First-principles data

MACE-MPA-0 (machine-learned potential) gives trigonal AgCr2K3O8 (P-3m1, No. 164) a cell volume V (14 atoms) of 239.8 Å³ and a volume per atom of 17.13 Å³.

PBEsol predicts that tetragonal Al2BN3 (I-4m2, No. 119) has a cell volume V (12 atoms) of 106.2 Å³.

r2SCAN gives hexagonal Cd15In3N19Zr36 (P-6m2, No. 187) a cell volume V (Z = 1) of 1267 Å³ and a volume per atom of 17.35 Å³.

PW91 gives rhombohedral AsClHg2 (R3m, No. 160) a cell volume V (hexagonal axes, 12 atoms) of 351.5 Å³.

rev-vdW-DF2 predicts that rhombohedral Pb3S5Zn2 (R3m, No. 160) has a cell volume V (hexagonal axes) of 735.0 Å³, a number of formula units Z of 3 and a volume per atom of 24.50 Å³.

PET-MAD-S 1.6 (machine-learned potential) predicts that trigonal Mo4Nb5 (P-3m1, No. 164) has a cell volume V (9 atoms) of 153.5 Å³.

PET-OMAD-S (machine-learned potential) predicts that trigonal AlGaN3Sc (P3m1, No. 156) has a cell volume V (6 atoms) of 57.79 Å³.

PET-OMat-S (machine-learned potential) predicts that tetragonal Cu2InMgZr8 (I4/mmm, No. 139) has a cell volume V of 507.5 Å³ and a number of atoms in the cell of 24.

PET-OMAD-S (machine-learned potential) predicts that CuBiO2 (P21/m) has a cell volume V (8 atoms) of 127.0 Å³.

optB86b-vdW gives trigonal AsGa2In2N3 (P3m1, No. 156) a cell volume V (Z = 1) of 130.6 Å³.

HISS gives orthorhombic Si2WZr (Imm2, No. 44) a cell volume V of 129.9 Å³ and a number of formula units Z of 2.

PBE predicts that Fe (Fm-3m) (remark: doubtful) has a cell volume V of 41.25 Å³, a number of atoms in the cell of 4 and a volume per atom of 10.31 Å³.

LDA gives tetragonal CaIn4Nb2 (I4/mmm, No. 139) a cell volume V (Z = 2) of 293.4 Å³.

revPBE predicts that orthorhombic GeS2 (Fdd2, No. 43) (remark: it relaxed far from the starting structure) has a cell volume V (72 atoms) of 2275 Å³ and a volume per atom of 31.60 Å³.

r²SCAN+rVV10 predicts that tetragonal Cu2Ga (I4/mmm, No. 139) has a cell volume V of 74.33 Å³ and a number of formula units Z of 2.

PET-OMAD-S (machine-learned potential) predicts that orthorhombic HfRuSi (Pnma, No. 62) has a cell volume V (12 atoms) of 185.6 Å³ and a volume per atom of 15.47 Å³.